Computed values

We ran SevenNet-l3i5 (machine-learned potential) on Li2BaSrP2 (space group P-3m1) and found that its V/N is 24.0 Å3/atom.
We ran r²SCAN+rVV10 on KNaMoS4 (space group P21/m) and found that its energy above the convex hull is 30 meV per atom, its atomization energy per atom is 3.93 eV per atom and its mass per unit volume is 2.61 g/cc.
When Zn2VO4 (space group #74) is calculated with PBEsol+DMFT, the largest screened d-shell local moment in the paramagnetic phase is 0.993 μ_B and the largest instantaneous d-electron local moment is 1.542 μ_B.
We ran r2SCAN meta-GGA on La 3d core electrons in LaY7O12 (space group #24) (reference: fcc lanthanum, in space group 225) and found that its initial-state shift is -4.32 eV.
When La on Sr's site in SrZnSn(PO4)2 (space group P-1) (in the growth that favours it most) is calculated with r²SCAN with HSE06 band edges, the defect formation energy of the +1 charge state for EF at the valence band edge is -1.59 eV, the defect formation energy of the 0 charge state for EF at the valence band edge is 1.22 eV and the defect formation energy of the -1 charge state for EF at the valence band edge is 5.11 eV.
We ran r²SCAN+rVV10 on Cs3KCu2P2 (space group Pm) and found that its energy above the convex hull is 13 meV per atom, its atomization energy per atom is 2.74 eV per atom and its mass per unit volume is 4.27 g/cc.
We ran r²SCAN+rVV10 and r²SCAN on α-ZrNI (space group #59) and found that its Fröhlich α (electrons) is 1.19, its polaron binding energy E_pol (electron) is 67 meV, its polaron mass for electrons is 0.71 m_e, its Fröhlich polaron coupling constant for holes is 1.12, its polaron binding energy for holes is 67 meV and its m_pol (holes) is 0.56 m_e.
We ran r²SCAN shifted to the HSE06 gap with spin–orbit coupling on RbK2IrH6 (space group #225) and found that its direct absorption onset at α = 10 μm⁻¹ is 5.80 eV, its direct-transition absorption coefficient α(589 nm) is 0.00 per μm and its limiting efficiency of a 0.5-micrometre-thick solar cell based on the direct absorption spectrum is 0.0 %.